DFT results

rev-vdW-DF2 run on Al3B5N5Sb3 (space group P3m1, No. 156) finished: formation energy per atom = 0.13 eV per atom
the study of a defect (r2SCAN, along one configuration coordinate) run on Bi24V2O41 (space group P222, No. 16), In dopant on a vanadium site (In_V) finished: FWHM of the defect emission band at 300 K = 0.47 eV, defect electron-phonon coupling strength (Huang-Rhys S) = 13.6